Computed values

With r2SCAN meta-GGA, we obtain for Ag12InAl3 [P4/mmm] a reflectivity at 450 nm of 66 %, a reflectivity at 550 nm of 80 %, a reflectivity at 633 nm of 79 % and a reflectivity at 650 nm of 78 %. Calculations on CoNi4Pd3 [I4/mmm] with r2SCAN meta-GGA yield a reflectivity at 450 nm of 67 %, a reflectivity at 550 nm of 71 %, a reflectivity at 633 nm of 73 % and a reflectivity at 650 nm of 74 %. Calculations on Y8SiTe4Se3 [R-3m] with r²SCAN+rVV10 yield a reflectivity at 450 nm of 26 %, a reflectivity at 550 nm of 28 %, a reflectivity at 633 nm of 30 % and a reflectivity at 650 nm of 32 %. Calculations on Ti4Mo3Ir [Pmmm] with r2SCAN meta-GGA yield a reflectivity at 450 nm of 53 %, a reflectivity at 550 nm of 56 %, a reflectivity at 633 nm of 58 % and a reflectivity at 650 nm of 58 %. Calculations on CrB-type ThRu with r2SCAN meta-GGA yield a reflectivity at 450 nm of 57 %, a reflectivity at 550 nm of 59 %, a reflectivity at 633 nm of 59 % and a reflectivity at 650 nm of 60 %. With r2SCAN meta-GGA, we obtain for Mg5RhCu4 [P4/mmm] a reflectivity at 450 nm of 74 %, a reflectivity at 550 nm of 74 %, a reflectivity at 633 nm of 77 % and a reflectivity at 650 nm of 77 %. With r2SCAN meta-GGA, we obtain for Ti2Ni2Ag [P4/mbm] a reflectivity at 450 nm of 54 %, a reflectivity at 550 nm of 52 %, a reflectivity at 633 nm of 54 % and a reflectivity at 650 nm of 54 %. Calculations on PdZnAl [I4mm] with r2SCAN meta-GGA yield a reflectivity at 450 nm of 50 %, a reflectivity at 550 nm of 54 %, a reflectivity at 633 nm of 60 % and a reflectivity at 650 nm of 61 %. With r2SCAN meta-GGA, we obtain for LaYNiIr [Amm2] a reflectivity at 450 nm of 55 %, a reflectivity at 550 nm of 58 %, a reflectivity at 633 nm of 57 % and a reflectivity at 650 nm of 58 %. Calculations on TiTa2W8 [C2/m] with r2SCAN meta-GGA yield a reflectivity at 450 nm of 52 %, a reflectivity at 550 nm of 55 %, a reflectivity at 633 nm of 58 % and a reflectivity at 650 nm of 58 %. With r2SCAN meta-GGA, we obtain for Ta3Pd7Au2 [I4/mmm] a reflectivity at 450 nm of 54 %, a reflectivity at 550 nm of 53 %, a reflectivity at 633 nm of 53 % and a reflectivity at 650 nm of 52 %. With r2SCAN meta-GGA, we obtain for MnCoSi [P-62m] a reflectivity at 450 nm of 59 %, a reflectivity at 550 nm of 57 %, a reflectivity at 633 nm of 52 % and a reflectivity at 650 nm of 52 %. With r2SCAN meta-GGA, we obtain for TiNb4Al [P21/m] a reflectivity at 450 nm of 51 %, a reflectivity at 550 nm of 57 %, a reflectivity at 633 nm of 64 % and a reflectivity at 650 nm of 64 %. Calculations on Sc2Pt9Ge [P4/mmm] with r2SCAN meta-GGA yield a reflectivity at 450 nm of 61 %, a reflectivity at 550 nm of 58 %, a reflectivity at 633 nm of 55 % and a reflectivity at 650 nm of 55 %. Calculations on LaMg4Zn2 [Cmmm] with r2SCAN meta-GGA yield a reflectivity at 450 nm of 65 %, a reflectivity at 550 nm of 67 %, a reflectivity at 633 nm of 67 % and a reflectivity at 650 nm of 67 %. Calculations on Cu3S2 [Cm] with r2SCAN meta-GGA yield a reflectivity at 450 nm of 16 %, a reflectivity at 550 nm of 17 %, a reflectivity at 633 nm of 10 % and a reflectivity at 650 nm of 8 %. With r2SCAN meta-GGA, we obtain for ErCo2B2 [I4/mmm] a reflectivity at 450 nm of 41 %, a reflectivity at 550 nm of 47 %, a reflectivity at 633 nm of 51 % and a reflectivity at 650 nm of 51 %. Calculations on V3W [Fm-3m] with r2SCAN meta-GGA yield a reflectivity at 450 nm of 53 %, a reflectivity at 550 nm of 55 %, a reflectivity at 633 nm of 56 % and a reflectivity at 650 nm of 56 %. Calculations on Ti2TaV2B6 [Cmmm] with r2SCAN meta-GGA yield a reflectivity at 450 nm of 47 %, a reflectivity at 550 nm of 51 %, a reflectivity at 633 nm of 52 % and a reflectivity at 650 nm of 52 %. With r²SCAN+rVV10, we obtain for SnIrSe3 [P21/m] a reflectivity at 450 nm of 44 %, a reflectivity at 550 nm of 39 %, a reflectivity at 633 nm of 44 % and a reflectivity at 650 nm of 44 %. With r2SCAN meta-GGA, we obtain for La2IrSn [Cmcm] a reflectivity at 450 nm of 43 %, a reflectivity at 550 nm of 41 %, a reflectivity at 633 nm of 45 % and a reflectivity at 650 nm of 45 %. Calculations on CdSnAsP [R3m] with r²SCAN+rVV10 yield a reflectivity at 450 nm of 35 %, a reflectivity at 550 nm of 33 %, a reflectivity at 633 nm of 35 % and a reflectivity at 650 nm of 35 %. Calculations on Zr2Ir3Ge [R-3m] with r2SCAN meta-GGA yield a reflectivity at 450 nm of 48 %, a reflectivity at 550 nm of 53 %, a reflectivity at 633 nm of 54 % and a reflectivity at 650 nm of 55 %. Calculations on CaLaPt2 [Amm2] with r2SCAN meta-GGA yield a reflectivity at 450 nm of 50 %, a reflectivity at 550 nm of 47 %, a reflectivity at 633 nm of 46 % and a reflectivity at 650 nm of 47 %. Calculations on CaCu [R-3m] with r²SCAN+rVV10 yield a reflectivity at 450 nm of 48 %, a reflectivity at 550 nm of 71 %, a reflectivity at 633 nm of 75 % and a reflectivity at 650 nm of 75 %. With r2SCAN meta-GGA, we obtain for RuRh2Pd2 [P-3m1] a reflectivity at 450 nm of 75 %, a reflectivity at 550 nm of 78 %, a reflectivity at 633 nm of 81 % and a reflectivity at 650 nm of 81 %. With r2SCAN meta-GGA, we obtain for Sc2Ir3Ga [P63/mmc] a reflectivity at 450 nm of 56 %, a reflectivity at 550 nm of 49 %, a reflectivity at 633 nm of 52 % and a reflectivity at 650 nm of 53 %. With r2SCAN meta-GGA, we obtain for CaIr2GeSi [I4mm] a reflectivity at 450 nm of 37 %, a reflectivity at 550 nm of 44 %, a reflectivity at 633 nm of 46 % and a reflectivity at 650 nm of 48 %. With r2SCAN meta-GGA, we obtain for La2RhPd3Al4 [P-4m2] a reflectivity at 450 nm of 48 %, a reflectivity at 550 nm of 59 %, a reflectivity at 633 nm of 60 % and a reflectivity at 650 nm of 60 %. With r2SCAN meta-GGA, we obtain for Ca2YPd2 [P4/mbm] a reflectivity at 450 nm of 44 %, a reflectivity at 550 nm of 49 %, a reflectivity at 633 nm of 56 % and a reflectivity at 650 nm of 56 %. Calculations on Mg3PdGa3 [C2/m] with r2SCAN meta-GGA yield a reflectivity at 450 nm of 71 %, a reflectivity at 550 nm of 69 %, a reflectivity at 633 nm of 70 % and a reflectivity at 650 nm of 71 %. With r2SCAN meta-GGA, we obtain for Y3Sn4 [Cmcm] a reflectivity at 450 nm of 51 %, a reflectivity at 550 nm of 48 %, a reflectivity at 633 nm of 51 % and a reflectivity at 650 nm of 51 %.